Calculated properties

1. Ca7Pd2Ag2 (Imm2): r²SCAN number of 4d electrons per palladium atom in filled states 9.7, Pd 4d-band center vs. E<sub>F</sub> (occupied states) -2.93 eV, number of 4d electrons per silver atom in filled states 9.9, Ag 4d-band center vs. E<sub>F</sub> (occupied states) -5.15 eV
2. Ni6GaSn (P4/mmm): r²SCAN number of 3d electrons per nickel atom in filled states 8.9, Ni 3d-band center vs. E<sub>F</sub> (occupied states) -1.88 eV, number of 4s electrons per gallium atom in filled states 1.3, Ga 4s-band center vs. E<sub>F</sub> (occupied states) -7.34 eV, number of 4p electrons per gallium atom in filled states 2.5, Ga 4p-band center vs. E<sub>F</sub> (occupied states) -4.29 eV
3. PbEu(OH)<sub>2</sub>Br<sub>2</sub> (Cm): r²SCAN number of 4p electrons per bromine atom in filled states 5.4, Br 4p-band center vs. VBM (occupied states) -4.84 eV
4. C<sub>13</sub>H<sub>16</sub>O<sub>3</sub> (P2<sub>1</sub>): r²SCAN+rVV10 number of 2p electrons per carbon atom in filled states 2.8, C 2p-band center vs. VBM (occupied states) -4.25 eV, number of 1s electrons per hydrogen atom in filled states 0.7, H 1s-band center vs. VBM (occupied states) -4.83 eV, number of 2p electrons per oxygen atom in filled states 4.6, O 2p-band center vs. VBM (occupied states) -3.46 eV
5. La2PtZn (Amm2): r²SCAN number of 3d electrons per zinc atom in filled states 9.9, Zn 3d-band center vs. E<sub>F</sub> (occupied states) -7.44 eV
6. Nb<sub>4</sub>BBi<sub>2</sub> (I4/m): r²SCAN number of 6p electrons per bismuth atom in filled states 3.4, Bi 6p-band center vs. E<sub>F</sub> (occupied states) -3.33 eV
7. Ca<sub>3</sub>Pt<sub>3</sub>Cu (Cmcm): r²SCAN number of 5d electrons per platinum atom in filled states 9.4, Pt 5d-band center vs. E<sub>F</sub> (occupied states) -3.08 eV, number of 3d electrons per copper atom in filled states 9.8, Cu 3d-band center vs. E<sub>F</sub> (occupied states) -2.54 eV
8. Na3La2CeTe6 (C2/m): r²SCAN+rVV10 number of 5s electrons per tellurium atom in filled states 1.7, Te 5s-band center vs. VBM (occupied states) -10.50 eV, number of 5p electrons per tellurium atom in filled states 4.7, Te 5p-band center vs. VBM (occupied states) -2.09 eV
9. NbMnAs2 (Pnma): r²SCAN number of 4d electrons per niobium atom in filled states 4.4, Nb 4d-band center vs. E<sub>F</sub> (occupied states) -3.09 eV, number of 3d electrons per manganese atom in filled states 5.6, Mn 3d-band center vs. E<sub>F</sub> (occupied states) -3.22 eV, number of 4s electrons per arsenic atom in filled states 1.6, As 4s-band center vs. E<sub>F</sub> (occupied states) -11.93 eV
10. ZnSb<sub>2</sub>O<sub>3</sub>Br<sub>2</sub> (P-1): r²SCAN+rVV10 number of 2p electrons per oxygen atom in filled states 5.1, O 2p-band center vs. VBM (occupied states) -3.59 eV, number of 4p electrons per bromine atom in filled states 5.5, Br 4p-band center vs. VBM (occupied states) -1.51 eV
11. Cs<sub>2</sub>LiAlH<sub>6</sub> (P-3m1): r²SCAN number of 5p electrons per cesium atom in filled states 6.0, Cs 5p-band center vs. VBM (occupied states) -7.88 eV, number of 3p electrons per aluminum atom in filled states 2.2, Al 3p-band center vs. VBM (occupied states) -2.51 eV, number of 1s electrons per hydrogen atom in filled states 1.4, H 1s-band center vs. VBM (occupied states) -1.82 eV
12. EuGdAgTe<sub>3</sub> (P2<sub>1</sub>/m): r²SCAN+rVV10 number of 4d electrons per silver atom in filled states 9.9, Ag 4d-band center vs. E<sub>F</sub> (occupied states) -5.05 eV, number of 5d electrons per europium atom in filled states 1.5, number of 4f electrons per europium atom in filled states 6.9, Eu 4f-band center vs. E<sub>F</sub> (occupied states) -0.11 eV, number of 5d electrons per gadolinium atom in filled states 2.0
13. CsZnScTe<sub>3</sub> (Cmcm): r²SCAN+rVV10 number of 5s electrons per tellurium atom in filled states 1.8, Te 5s-band center vs. VBM (occupied states) -10.89 eV, number of 5p electrons per tellurium atom in filled states 4.9, Te 5p-band center vs. VBM (occupied states) -2.21 eV
14. Ba<sub>3</sub>Nb<sub>16</sub>O<sub>23</sub> (Cmmm): r²SCAN number of 5p electrons per barium atom in filled states 5.9, Ba 5p-band center vs. E<sub>F</sub> (occupied states) -13.53 eV, number of 4d electrons per niobium atom in filled states 3.4, Nb 4d-band center vs. E<sub>F</sub> (occupied states) -3.62 eV, number of 2p electrons per oxygen atom in filled states 4.9, O 2p-band center vs. E<sub>F</sub> (occupied states) -5.79 eV
15. TiPd<sub>5</sub>Ge (P4/mmm): r²SCAN number of 3d electrons per titanium atom in filled states 2.6, Ti 3d-band center vs. E<sub>F</sub> (occupied states) -3.11 eV, number of 4d electrons per palladium atom in filled states 9.3, Pd 4d-band center vs. E<sub>F</sub> (occupied states) -3.84 eV, number of 4s electrons per germanium atom in filled states 1.4, Ge 4s-band center vs. E<sub>F</sub> (occupied states) -9.91 eV
16. PdPt<sub>2</sub>P (Cmcm): r²SCAN number of 4d electrons per palladium atom in filled states 9.2, Pd 4d-band center vs. E<sub>F</sub> (occupied states) -3.00 eV, number of 5d electrons per platinum atom in filled states 8.9, Pt 5d-band center vs. E<sub>F</sub> (occupied states) -3.88 eV, number of 3p electrons per phosphorus atom in filled states 3.4, P 3p-band center vs. E<sub>F</sub> (occupied states) -6.45 eV